DFT results

A two-dimensional (2D) nanosheet of 2H-VS2 (5 monolayers) was studied in PBE+D3(BJ), where its cleaving energy equals 0.58 J/m^2.